Computed values

1. Ti4AuInN2 in P-6m2, No. 187: DFT-r2SCAN C_abs/V of a small sphere in water (400–700 nm) 15 μm²/μm³, C_abs/V of a small sphere in water (700–1350 nm) 4.6 μm²/μm³
2. LaIrBN in P4/nmm: DFT-r2SCAN C_abs/V of a small sphere in water (400–700 nm) 13 μm²/μm³, C_abs/V of a small sphere in water (700–1350 nm) 6.7 μm²/μm³